DFT results

| compound | symmetry | observed | functional | remark | result |
|---|---|---|---|---|---|
| monoclinic C6H16Cl2CuN8O2S2 | P2_1/c | - | HSE06 | - | calculated min. direct gap 2.68 eV |
| orthorhombic AlCuF7Sn | P2_12_12_1 | - | r2SCAN+rVV10 | - | calculated min. direct gap 1.37 eV |
| Ca2CrTaO6 | P21/c | - | HSE06 | - | calculated min. direct gap 4.27 eV; calculated fundamental gap including spin–orbit effects 4.15 eV |
| tetragonal Bi2BrHoO4 | P4/mmm | - | HSE06 | 4f levels left out | calculated min. direct gap 2.85 eV; calculated fundamental gap including spin–orbit effects 2.14 eV; calculated SOC-corrected minimum direct gap 2.69 eV |
| rhombohedral Ce3NpRb3S8 | R-3m | - | HSE06 | - | calculated min. direct gap 2.44 eV |
| monoclinic NpPuRb2Se4 | P2/m | - | r2SCAN+rVV10 | - | calculated min. direct gap 0.50 eV |
| monoclinic hafnium molybdate | C2/c | - | HSE06 | - | calculated min. direct gap 4.55 eV; crystallographic density D_x 5.79 g/cm^3; signed distance to the hull of all other phases (positive above) 44 meV per atom |
| monoclinic BaInLiO3 | P2_1/m | - | HSE06 | - | calculated min. direct gap 4.34 eV; calculated fundamental gap including spin–orbit effects 4.28 eV |
| Ca5Ga2As6 | Pbam | - | HSE06 | - | calculated min. direct gap 0.70 eV; calculated fundamental gap including spin–orbit effects 0.69 eV |
| orthorhombic rubidium tetrafluoroferrate(III) | Pmmn | - | r2SCAN+U | - | calculated min. direct gap 3.56 eV |
| monoclinic Al2CdN4Si | Pc | - | HSE06 | - | calculated min. direct gap 3.74 eV; calculated fundamental gap including spin–orbit effects 3.72 eV |
| orthorhombic C2CsK | Pnma | - | r2SCAN | - | calculated min. direct gap 3.88 eV |
| tetragonal AlCuIn4Se8 | P-42m | - | HSE06 | - | calculated min. direct gap 1.31 eV; calculated fundamental gap including spin–orbit effects 1.29 eV |
| titanium dioxide-II | Pbcn | TiO2 (anatase, I41/amd): smallest direct gap 3.5 eV | r2SCAN+U | - | calculated min. direct gap 3.19 eV |
| tetragonal NiO6Ti2 | P4_2/mnm | - | HSE06 | - | calculated min. direct gap 1.03 eV |
| tetragonal BaO5SiSr2 | I4/mcm | - | HSE06 | - | calculated min. direct gap 5.45 eV; crystallographic density D_x 5.22 g/cm^3; signed distance to the hull of all other phases (positive above) 10 meV per atom |
| rhombohedral CrO6Sr3Y | R-3c | - | HSE06 | - | calculated min. direct gap 4.72 eV |
| La2OsO5 | I4/m | - | HSE06 | - | calculated min. direct gap 2.07 eV |
| tetragonal lithium aluminum telluride | I-42d | - | r2SCANh | - | calculated min. direct gap 3.25 eV; calculated fundamental gap including spin–orbit effects 3.03 eV; crystallographic density D_x 4.00 g/cm^3; signed distance to the hull of all other phases (positive above) -59 meV per atom |
| CeThO4 | R-3m | - | HSE06 | - | calculated min. direct gap 3.61 eV |
| monoclinic Ni3O8Pa2 | C2/m | - | r2SCAN+U | - | calculated min. direct gap 2.73 eV; calculated fundamental gap including spin–orbit effects 2.58 eV |
| monoclinic CaO9Sr3Ta2 | P2_1/c | - | HSE06 | - | calculated min. direct gap 5.38 eV; calculated fundamental gap including spin–orbit effects 5.31 eV; calculated SOC-corrected minimum direct gap 5.31 eV |
| RbMnP3O9 | Pnma | - | HSE06 | - | calculated min. direct gap 5.43 eV |
| Y2GeMoO8 | I-4 | - | GW (G0W0 from r2SCAN) | - | calculated min. direct gap 4.71 eV; quasiparticle renormalization factor Z at the VBM 0.76; quasiparticle residue at the bottom of the conduction band 0.78; calculated fundamental gap including spin–orbit effects 4.61 eV; calculated SOC-corrected minimum direct gap 4.71 eV |
| triclinic KNdO8S2 | P-1 | - | HSE06 | 4f levels left out | calculated min. direct gap 7.55 eV |
| orthorhombic CuLaSe2SnTe | Cmcm | - | HSE06 | - | calculated min. direct gap 1.66 eV; calculated fundamental gap including spin–orbit effects 1.34 eV; calculated SOC-corrected minimum direct gap 1.57 eV |
| monoclinic B2CaEu2O6 | C2/m | - | HSE06 | - | calculated min. direct gap 2.15 eV |
| cubic CrRu2Si | Fm-3m | - | r2SCAN | - | calculated min. direct gap 0.32 eV |
| monoclinic NpPm2Rb2S6 | C2/m | - | HSE06 | 4f levels left out | calculated min. direct gap 2.92 eV |
| trigonal AlCl6KMg | P-31c | - | r2SCAN+rVV10 | - | calculated min. direct gap 6.01 eV |
| hexagonal S8TiV3 | P6_3mc | - | HSE06 | - | calculated min. direct gap 0.36 eV |
| lithium niobite (LiNbO2) | - | - | HSE06 | - | calculated min. direct gap 2.41 eV |